1. IrAlInO$_{6}$ (No. 163): r2SCAN meta-GGA largest spin magnetic moment in an atom-centered sphere 1.04 μB